Calculated properties

Crystal & Space group & Case & Method & Remark & Result \\
\hline
RbIrCdIn2 & P4/mmm & - & r2SCAN & - & interband ε2 at 3 eV 13; interband ε2 at 5 eV 5.2 \\
Rb2HgBe2Br6 & P-1 & - & r2SCAN & - & r2SCAN Eg w/o SOC 4.60 eV \\
InPt2Te3 & P-3m1 & - & WC & - & calculated E_gap 0.00 eV \\
pyrochlore-type WO3 & - & - & r2SCAN & - & min. optical phonon freq. -174 cm⁻¹ \\
(010)-oriented Zr2Ti3Si4 surface & P2_1/c & 6.8 Å film & r2SCAN & - & DOS near EF (about ±0.2 eV) 0.807 states/eV per atom \\
Y3BiO7 & Cmcm & - & HSE06 & - & calculated lowest direct bandgap 3.11 eV; calculated band gap with SOC 2.92 eV; calculated smallest direct gap including spin–orbit coupling (SOC) 3.15 eV \\
AgOF2 & C2 & - & r2SCAN+rVV10 & may be too low, without LO-TO splitting & maximum phonon frequency 1590 cm⁻¹ \\
AuAsTe & Cm & - & r2SCAN+rVV10 & - & volume-normalized absorption cross section of a small nanosphere in water (400–700 nm) 17 μm²/μm³; volume-normalized absorption cross section of a small nanosphere in water (700–1350 nm) 4.4 μm²/μm³ \\
YV2Ir2 & I4/mmm & - & r2SCAN & - & average net Bader charge per Y atom 1.78 e; average net Bader charge per V atom 1.08 e; average net Bader charge per Ir atom -1.97 e \\
V7Mo & R-3m & - & r2SCAN & - & calculated E_gap 0.00 eV \\
LaCuO & P4/nmm & - & LDA & - & calculated E_gap 0.00 eV \\
CaZn3O4 & Cm & nickel dopant on a zinc site (NiZn), site 2a at 0.24 0 0.89, in the growth that favours it most & r2SCAN with HSE06 band edges & further charges may be stable & defect formation energy at the valence band maximum (q = +1) -0.91 eV; defect formation energy at the valence band maximum (q = 0) 0.69 eV; defect formation energy at the valence band maximum (q = -1) 4.23 eV \\